First-principles data

Gd₄Al₄O₁₁(100) slab [Pm, no. 6], terminated by 2 O over Gd₂Al₂, from the bulk band edges; HSE06 hybrid DFT; surface ionization energy 3.82 eV
SrCaNi(PO₄)₂(001) slab [P1̄, no. 2], terminated by Ni over O, from the bulk band edges; r2SCAN+U; surface ionization energy 6.04 eV
Sn₂GeSe₆, two-dimensional structure, both in-plane lattice constants changed by -1%; r2SCAN meta-GGA; ionization energy 6.07 eV
MgVN2 [P2/c], (10-1) surface, ending in MgVN2 over MgVN2, from the bulk band edges; r2SCAN meta-GGA; surface ionization energy 3.33 eV
Ba₂Se₃(010) slab [P1̄, no. 2], thickness t = 19.6 Å; HSE06 hybrid DFT; surface ionization energy 3.89 eV
CaHfO₃(0001) slab [R3̄, no. 148], thickness t = 10.1 Å; r2SCAN meta-GGA; surface ionization energy 4.33 eV
Ba₂SrCaSe₄(201̄) slab [P2/m, no. 10], terminated by half a plane of Ba over Se, from the bulk band edges; r2SCAN+rVV10; surface ionization energy 3.86 eV
Zn2AlNO2 [Cmc21], (100) surface, 14.2 Å film; HSE06 hybrid DFT; surface ionization energy 6.33 eV
rock-salt CsF(100) slab, terminated by CsF over CsF, from the bulk band edges; HSE06 hybrid DFT; surface ionization energy 6.86 eV
Cs2In2(Te4O10)(TeO3)2 [P-1], (11-1) surface, ending in O over O (out of CsO2), CsO (out of CsO2) and Te, from the bulk band edges; r2SCAN meta-GGA; surface ionization energy 6.13 eV
CuNiO₂(100) slab [C2/m, no. 12], terminated by O over CuNi, from the bulk band edges; r2SCAN+U; surface ionization energy 5.10 eV
ZrPt2S2Se4 [Cm], sheet, 1 layer; DFT-LDA (remark: doubtful); surface ionization energy 5.81 eV
Mg₃S₂Se(010) slab [Cc, no. 9], thickness t = 18.3 Å; r2SCAN meta-GGA; surface ionization energy 6.53 eV
Rb2KScF6 [I4/m], (001) surface, ending in KScF4 over F, from the bulk band edges; r2SCAN meta-GGA; surface ionization energy 7.49 eV
NbSbF₁₀(001) slab [P1̄, no. 2], terminated by F over F, from the bulk band edges; r2SCAN+rVV10; surface ionization energy 11.11 eV
Li₂RuSnO₆(100) slab [Pnn2, no. 34], thickness t = 9.8 Å; vdW-DF; surface ionization energy 6.17 eV
TlHgCl₃(010) slab [Pnma, no. 62], thickness t = 4.3 Å; DFT (PBEsol); surface ionization energy 7.03 eV
CaAl₂Te₄, (100) thin film, approximately 12 Å thick, indexed in the ordered unit cell, with Se on the outermost Te sites; r2SCAN meta-GGA; ionization energy 6.05 eV
BaIn₂Se₄(011) slab [Fddd, no. 70], terminated by Se over 3 Se, from the bulk band edges; r2SCAN+rVV10; surface ionization energy 6.15 eV
Li₂CaBr₄(110) slab [C2/m, no. 12], thickness t = 4.0 Å; PBEsol+D3(BJ); surface ionization energy 6.63 eV
Na₄Ge₂Se₅(100) slab [P1̄, no. 2], terminated by half a plane of Na over Se and Na, from the bulk band edges; r2SCAN+rVV10; surface ionization energy 5.05 eV
Sm₃InS₆(110) slab [Pnnm, no. 58], terminated by InS₂ (out of In₂S₂) over S, from the bulk band edges; HSE06 hybrid DFT (remark: 4f levels left out); surface ionization energy 6.63 eV
Sr6Bi2AsP [P21/c], (010) surface, ending in 2 Sr over Bi, from the bulk band edges; r2SCAN+rVV10; surface ionization energy 2.57 eV
Y₂CF₂, (112̄0) thin film, thickness: approx. 7 Å, indexing: ordered cell; HSEsol; ionization energy 3.38 eV
KAuCl2 [C2/m], (100) surface, 12.2 Å film; mBEEF; surface ionization energy 6.79 eV
In4AsP3 [I-42m], (102) surface; r2SCAN+rVV10; surface ionization energy 5.33 eV
AgIBr₂(100) slab [C2/m, no. 12], thickness t = 11.0 Å; DFT (PBEsol); surface ionization energy 5.51 eV
Ruddlesden–Popper Na₂Gd₂Ti₃O₁₀(001) slab, terminated by Na over O, from the bulk band edges; HSE06 hybrid DFT; surface ionization energy 5.74 eV
Zn₂SeTe(110) slab [I4̄2d, no. 122], thickness t = 10.4 Å; SOGGA; surface ionization energy 5.35 eV
K₃SbSe₃(100) slab [P2₁3, no. 198]; r2SCAN+rVV10; surface ionization energy 4.31 eV
InGa₃N₄(010) slab [Pmn2₁, no. 31]; r2SCAN meta-GGA; surface ionization energy 5.42 eV
BeZnSe₂, (010) thin film, ~8 Å slab cut parallel to the {110} planes of the cubic parent structure; DFT (PBEsol); ionization energy 5.67 eV